Simulation summary

Q: What does r2SCAN give for ZnGeF6 (R-3)?
A: The zinc phonon band centre is 186 cm^-1, the germanium phonon band centre is 316 cm^-1 and the fluorine phonon band centre is 336 cm^-1.

Task: estimate the r2SCAN+rVV10 result for half-Heusler NdPdBi.
Answer: average phonon frequency 106 cm^-1, Debye temperature ΘD based on the mean phonon frequency ⟨ω⟩ 203 K, width of the largest phonon bandgap 0 cm^-1, E_ZPE 19.6 meV/atom and specific isochoric heat capacity cv at T = 298 K 0.159 J g⁻¹ K⁻¹

Task: estimate the r2SCAN result for FeB-type HfSi (Pnma).
Answer: hafnium phonon band centre 133 cm^-1 and silicon phonon band centre 341 cm^-1

Q: What does r2SCAN+rVV10 give for Cu1 In1 Se4 Sn1 (I-4)?
A: The copper phonon band centre is 118 cm^-1, the indium phonon band centre is 124 cm^-1, the tin phonon band centre is 140 cm^-1 and the selenium phonon band centre is 145 cm^-1.

Task: estimate the r2SCAN+rVV10 result for Bi1 In2 Se4 (Imma).
Answer: bismuth phonon band centre 70 cm^-1, indium phonon band centre 97 cm^-1 and selenium phonon band centre 116 cm^-1

Task: estimate the r2SCAN result for Rh1 Sn1 Zr1 (P-62c).
Answer: zirconium phonon band centre 144 cm^-1, rhodium phonon band centre 144 cm^-1 and tin phonon band centre 145 cm^-1

Task: estimate the r2SCAN+rVV10 result for Ag1 As1 In2 Se2 (I-4m2).
Answer: silver phonon band centre 74 cm^-1, indium phonon band centre 120 cm^-1, arsenic phonon band centre 177 cm^-1 and selenium phonon band centre 145 cm^-1

Task: estimate the r2SCAN result for La6SbO12 (R-3).
Answer: average phonon frequency 264 cm^-1, Debye temperature ΘD based on the mean phonon frequency ⟨ω⟩ 507 K, width of the largest phonon bandgap 26 cm^-1, E_ZPE 49.1 meV/atom and specific isochoric heat capacity cv at T = 298 K 0.353 J g⁻¹ K⁻¹

Q: What does r2SCAN+rVV10 give for Ba3 Bi2 S4 Te2 (R-3m)?
A: The barium phonon band centre is 91 cm^-1, the bismuth phonon band centre is 67 cm^-1, the tellurium phonon band centre is 95 cm^-1 and the sulfur phonon band centre is 175 cm^-1.

Task: estimate the r2SCAN+rVV10 result for P6 Sr3 U1 Y2 (C2/m).
Answer: strontium phonon band centre 124 cm^-1, yttrium phonon band centre 145 cm^-1, uranium phonon band centre 118 cm^-1 and phosphorus phonon band centre 239 cm^-1

Q: What does r2SCAN give for Al1 Cr3 Se8 Zn2 (R-3m)?
A: The zinc phonon band centre is 143 cm^-1, the aluminum phonon band centre is 263 cm^-1, the chromium phonon band centre is 229 cm^-1 and the selenium phonon band centre is 163 cm^-1.

Q: What does r2SCAN+rVV10 give for As4 In2 Sr3 (C2/c)?
A: The strontium phonon band centre is 102 cm^-1, the indium phonon band centre is 121 cm^-1 and the arsenic phonon band centre is 142 cm^-1.

Q: What does r2SCAN give for B20 In1 Ni21 (Pm-3m)?
A: The nickel phonon band centre is 197 cm^-1, the indium phonon band centre is 78 cm^-1 and the boron phonon band centre is 593 cm^-1.

Task: estimate the r2SCAN+U result for AlWO4 (C2/m).
Answer: aluminum phonon band centre 407 cm^-1, tungsten phonon band centre 205 cm^-1 and oxygen phonon band centre 515 cm^-1

Q: What does r2SCAN give for ordered CoGa0.2Al0.8 (P4/mmm)?
A: The cobalt phonon band centre is 226 cm^-1, the gallium phonon band centre is 199 cm^-1 and the aluminum phonon band centre is 331 cm^-1.

Q: What does r2SCAN give for Mg1 O6 Rh2 Ru1 (R3)?
A: The magnesium phonon band centre is 329 cm^-1, the rhodium phonon band centre is 238 cm^-1, the ruthenium phonon band centre is 243 cm^-1 and the oxygen phonon band centre is 478 cm^-1.